Simulation summary

At the optB86b-vdW level, cubic La2AgHg (space group Fm-3m) shows a unit cell volume (16 atoms) of 448.4 Å³ and a volume per atom of 28.02 Å³.
According to N12, orthorhombic Sc3Mn2IrGe3 (space group Amm2) has a unit cell volume of 279.1 Å³ and a number of formula units Z of 2.
At the EAM (force field) level, PdCo5 (space group P-6m2) shows a unit cell volume of 71.27 Å³ and a number of atoms in the cell of 6.
According to r²SCAN, Hf4Ni3CuSn4 (space group P-43m) has a unit cell volume of 226.7 Å³ and a number of atoms in the cell of 12.
At the GGA-PBE level, cubic ZrSiO4 (space group F-43m) shows a unit cell volume (Z = 4) of 569.9 Å³.
According to r²SCAN, CrMnSi2 (space group P21) has a unit cell volume of 95.12 Å³ and a number of formula units Z of 2.
According to r²SCAN, rhombohedral Li5Ni3Cu12 (space group R3m) has a unit cell volume (hexagonal axes) of 690.0 Å³, a number of atoms in the cell of 60 and a volume per atom of 11.50 Å³.
At the r²SCAN level, tetragonal TaVIr2Ge2 (space group P-4m2) shows a unit cell volume of 102.4 Å³, a number of atoms in the cell of 6 and a volume per atom of 17.07 Å³.